Calculated properties

When NiPdZn4 [#12] is calculated with DFT-r2SCAN, the stiffness coefficient c11 is 188 GPa, the stiffness coefficient c12 is 138 GPa, the stiffness coefficient c13 is 93.2 GPa, the stiffness coefficient c22 is 163 GPa, the stiffness coefficient c23 is 124 GPa and the stiffness coefficient c33 is 202 GPa.
We ran DFT-r2SCAN on scheelite-type LuVO4 [I41/a] and found that its number of electrons in occupied 5d states per Lu atom is 1.1, its band center ε_5d − E_VBM of occupied Lu states is -3.18 eV, its number of electrons in occupied 4f states per Lu atom is 14, its band center ε_4f − E_VBM of occupied Lu states is -1.86 eV, its number of electrons in occupied 3d states per V atom is 2.9 and its band center ε_3d − E_VBM of occupied V states is -3.41 eV.
When ZrMn6GaGe5 [P-6m2] is calculated with DFT-r2SCAN, the ρλ along the worst axis is 63.2 ×10⁻¹⁶ Ω m².
We ran DFT-HSE06 on ordered Sn0.5Ge0.25Si0.25 [#122] and found that its calculated energy gap is 0.61 eV.